{"compound": "trinickel silicide", "space_group": "I4/mmm", "system": "neutral nickel-site vacancy (V_Ni) (site 3 of 3), 32-atom cell, Ni-rich", "method": "r²SCAN", "E_f [eV]": 0.9}
{"compound": "Ba3Ti3O12B2", "space_group": "P-62m", "system": "neutral boron-site vacancy (V_B), B-rich", "method": "r²SCAN", "E_f [eV]": 8.4}
{"compound": "PdPtTe2Se2", "space_group": "Pc", "system": "neutral antisite palladium on the tellurium sublattice (Pd_Te) (next to 1 Pd, 2 Pt and 1 Se), 24-atom cell, from the pure elements", "method": "HSE", "remark": "doubtful: it includes the strain energy of another functional's geometry", "E_f [eV]": -0.2}
{"compound": "Mn2LaGe2", "space_group": "I4/mmm", "system": "neutral manganese-site vacancy (V_Mn), Mn-rich", "method": "r²SCAN", "E_f [eV]": 1.4}
{"compound": "MoNb3N6", "space_group": "Pmc21", "system": "neutral nitrogen-site vacancy (V_N), N-rich", "method": "r²SCAN", "E_f [eV]": 0.9}
{"compound": "AuRhNb6", "space_group": "Pm-3", "system": "neutral antisite rhodium on the gold sublattice (Rh_Au), 32-atom cell, from the pure elements", "method": "HSE", "remark": "doubtful: it includes the strain energy of another functional's geometry", "E_f [eV]": -1.0}
{"compound": "rhodium", "space_group": "Fm-3m", "system": "neutral single vacancy (V_Rh), Rh-rich", "method": "r²SCAN", "E_f [eV]": 1.8, "experiment": "Rh (Fm-3m): vacancy formation energy 1.71 eV"}
{"compound": "K2P3", "space_group": "Fddd", "system": "neutral K interstitial, 40-atom cell, P-rich", "method": "WC", "remark": "doubtful: it includes the strain energy of another functional's geometry", "E_f [eV]": 1.9}
{"compound": "Sn12GeSiO16", "space_group": "P3m1", "system": "neutral Li interstitial, 30-atom cell, from the pure elements", "method": "MACE-MPA-0 (machine-learned potential)", "E_f [eV]": -0.9}
{"compound": "Cd3Zn4Se7", "space_group": "R3", "system": "neutral Zn vacancy (site 2 of 2), 42-atom cell, from the pure elements", "method": "GGA-PBEsol", "remark": "doubtful", "E_f [eV]": 3.1}
{"compound": "GaIn7As6Sb2", "space_group": "Pm", "system": "neutral indium-site vacancy (V_In) (site 2 of 7), 32-atom cell, from the pure elements", "method": "GGA-PBEsol", "remark": "doubtful", "E_f [eV]": 2.2}
{"compound": "half-Heusler BiMgLi", "system": "neutral magnesium-site vacancy (V_Mg), Mg-rich", "method": "r²SCAN", "E_f [eV]": 2.3}
{"compound": "Ga6PdPtBa2", "space_group": "R-3m", "system": "neutral platinum-site vacancy (V_Pt), 40-atom cell, from the pure elements", "method": "r²SCAN", "E_f [eV]": 2.7}
{"compound": "Pd14MnMg", "space_group": "P4/mmm", "system": "neutral palladium-site vacancy (V_Pd) (site 1 of 5), 32-atom cell, from the pure elements", "method": "r²SCAN", "E_f [eV]": 1.3}
{"compound": "Pd2GdO4", "space_group": "I41/a", "system": "neutral oxygen-site vacancy (V_O), 28-atom cell, from the pure elements", "method": "r²SCAN", "E_f [eV]": 2.5}
{"compound": "ZnSr4", "space_group": "Pm-3m", "system": "neutral strontium-site vacancy (V_Sr) (12-fold site), 35-atom cell, Sr-rich", "method": "MACE-MPA-0 (machine-learned potential)", "E_f [eV]": 0.7}
{"compound": "V3Ca2O8", "space_group": "C2/m", "system": "neutral vanadium-site vacancy (v_V), site 4h at 0 0.27 0.5, V-rich", "method": "r2SCAN+U", "E_f [eV]": 4.3}
{"compound": "ZrAg2RbCsTe4", "space_group": "P2", "system": "neutral silver-site vacancy (V_Ag) (site 2 of 2), 36-atom cell, from the pure elements", "method": "HSE", "remark": "doubtful: it includes the strain energy of another functional's geometry", "E_f [eV]": 1.8}
{"compound": "ZnV2N", "space_group": "R-3m", "system": "neutral nitrogen-site vacancy (v_N), 28-atom cell, from the pure elements", "method": "r2SCAN+D3(BJ)", "E_f [eV]": 3.1}
{"compound": "Hf5NiSb3", "space_group": "P63/mcm", "system": "neutral Ni vacancy, 36-atom cell, from the pure elements", "method": "HSE", "remark": "doubtful: it includes the strain energy of another functional's geometry", "E_f [eV]": 1.1}
{"compound": "W3NbS7Te", "space_group": "P3m1", "system": "neutral niobium interstitial (Nb_i), 36-atom cell, from the pure elements", "method": "HSE06+D3(BJ)", "remark": "doubtful: it includes the strain energy of another functional's geometry", "E_f [eV]": 2.4}
{"compound": "AlGa3Sb4", "space_group": "P-4m2", "system": "neutral gallium interstitial (Ga_i), 32-atom cell, from the pure elements", "method": "N12", "remark": "doubtful: it includes the strain energy of another functional's geometry", "E_f [eV]": 1.2}
{"compound": "RuHf2Si2", "space_group": "C2/m", "system": "neutral hafnium-site vacancy (V_Hf) (15-fold site), 30-atom cell, from the pure elements", "method": "HSE", "remark": "doubtful: it includes the strain energy of another functional's geometry", "E_f [eV]": 4.4}
{"compound": "YVO4", "space_group": "I41/amd", "system": "neutral Y vacancy, Y-rich", "method": "r²SCAN", "E_f [eV]": 16.1}
{"compound": "MoCu2Te4", "space_group": "I-4", "system": "neutral tellurium-site vacancy (V_Te), 35-atom cell, from the pure elements", "method": "rVV10", "E_f [eV]": 2.5}
{"compound": "SnAlAgTe4", "space_group": "I-4", "system": "neutral tellurium-site vacancy (V_Te), Te-rich", "method": "r2SCAN+rVV10", "E_f [eV]": 1.8}
{"compound": "Ta8Ba7O24", "space_group": "Pm-3m", "system": "neutral oxygen-site vacancy (V_O), O-rich", "method": "r²SCAN", "E_f [eV]": 6.9}
{"compound": "Al2Fe3Ge", "space_group": "P63/mmc", "system": "neutral germanium-site vacancy (V_Ge), Ge-rich", "method": "r²SCAN", "E_f [eV]": 1.3}
{"compound": "Ag4Pd5", "space_group": "I4/mmm", "system": "neutral antisite silver on the palladium sublattice (Ag_Pd) (next to 6 Ag and 6 Pd), 27-atom cell, Ag-rich", "method": "PET-OMat-S (machine-learned potential)", "E_f [eV]": -0.2}
{"compound": "La2Pd4Ge3Si", "space_group": "P-4m2", "system": "neutral Ge vacancy (5-fold site), 30-atom cell, from the pure elements", "method": "GGA-PBEsol", "E_f [eV]": 2.7}
{"compound": "NbTiSi2As2", "space_group": "P4mm", "system": "neutral silicon-site vacancy (V_Si), 24-atom cell, from the pure elements", "method": "SCAN", "remark": "doubtful: it includes the strain energy of another functional's geometry", "E_f [eV]": 2.1}
{"compound": "BaCa3Pd", "space_group": "Pm-3m", "system": "neutral Ca-on-Ba antisite, 35-atom cell, from the pure elements", "method": "GAM", "remark": "doubtful: it includes the strain energy of another functional's geometry", "E_f [eV]": 0.0}